First-principles data

Within r²SCAN+U, triclinic Fe3TiO6 (P1) is found to have a magnetic moment per formula unit of 4.0 μB.